{"compound": "Pd4InGe", "space_group": "Pnma", "method": "DFT-r2SCAN", "worst-axis resistivity scaling figure of merit ρ_0 × λ [×10⁻¹⁶ Ω m²]": 17.0}
{"compound": "Y2CuAgO4", "space_group": "P-6m2", "method": "MACE-MPA-0 (machine-learned potential)", "E_form [eV atom⁻¹]": -2.46}
{"compound": "InTe", "space_group": "I4/mmm", "method": "r2SCAN+rVV10", "E_form [eV atom⁻¹]": -0.38, "expt.": "InTe (I4/mcm): formation enthalpy = -17.2 kcal/mol (298 K)"}
{"compound": "ordered CdS₀.₂₅Te₀.₇₅", "space_group": "#215", "method": "PBEsol+D3(BJ)", "cell volume per atom [Å3/atom]": 30.8}